Crystal  Symmetry  System  Theory  Result
TiNiCuAl  F-43m, #216  P = 8 GPa  SevenNet-l3i5 (machine-learned potential)  min. optical phonon freq. at Γ (imag. as negative) 149.8 cm^-1
Ta2Ni3Rh  R-3m, #166  -  hybrid DFT (HSE06)  min. optical phonon freq. at Γ (imag. as negative) -36.49 cm^-1
TlMgBiBr6  P312, #149  -  PET-OMat-S (machine-learned potential)  min. optical phonon freq. at Γ (imag. as negative) 22.71 cm^-1
Lu2Ni2Al  Immm, #71  -  DFT (r2SCAN)  min. optical phonon freq. at Γ (imag. as negative) 106.5 cm^-1
MnFe4Pt15  P4/mmm, #123  -  PET-OMat-S (machine-learned potential)  min. optical phonon freq. at Γ (imag. as negative) 38.14 cm^-1
K2Li4AsSb  Pmm2  -  DFT (PBEsol)  min. optical phonon freq. at Γ (imag. as negative) 66.82 cm^-1
TaZr3C2N2  P-6m2, #187  -  DFT (PBEsol)  min. optical phonon freq. at Γ (imag. as negative) 107.9 cm^-1; basal-plane ρe-ph at 300 K 37.26 μΩ·cm; e-ph resistivity at 300 K (I ∥ c) 31.66 μΩ·cm; total EPC strength λ 0.601; conduction-electron mean free path at 300 K 5.429 nm
LaCu2Zn2  I4/mmm, #139  +1% (110) biaxial strain  DFT (PBEsol)  min. optical phonon freq. at Γ (imag. as negative) 88.56 cm^-1
RbYIn2F6  R3, #146  P = 1.5 GPa  PET-OMat-S (machine-learned potential)  min. optical phonon freq. at Γ (imag. as negative) 15.78 cm^-1
MgSiO3  Ibam, #72  [001], [010] shear strain component = +3.38%  PET-OMat-S (machine-learned potential)  min. optical phonon freq. at Γ (imag. as negative) 23.08 cm^-1
Sr2MnSnO6  I4/m, #87  +2.4% (001) biaxial strain  hybrid DFT (HSE06)  min. optical phonon freq. at Γ (imag. as negative) -95.33 cm^-1
Ti4Mo3Cu  Pmmm, #47  -  DFT (PBEsol)  min. optical phonon freq. at Γ (imag. as negative) 107.4 cm^-1; total EPC strength λ 0.760; conduction-electron mean free path at 300 K 2.712 nm
SrSnV2O8  P-3m1, #164  -1.5% (11-20) biaxial strain  DFT (r2SCAN)  min. optical phonon freq. at Γ (imag. as negative) -50.80 cm^-1; average electronic part of the relative permittivity 3.459; orientationally averaged refractive index in the long-wavelength limit 1.860
pyrite-type GeN2  -  P = 20 GPa  DFT (r2SCAN)  min. optical phonon freq. at Γ (imag. as negative) 240.1 cm^-1; average electronic part of the relative permittivity 6.218; orientationally averaged refractive index in the long-wavelength limit 2.494; optical anisotropy Δn (ne − no) 0.000
rock-salt HfC  Fm-3m, #225  +3% (111) biaxial strain  DFT (PBEsol)  min. optical phonon freq. at Γ (imag. as negative) 388.1 cm^-1
A15 Cr3Pt  Pm-3n, #223  -  MACE-MPA-0 (machine-learned potential)  min. optical phonon freq. at Γ (imag. as negative) 60.03 cm^-1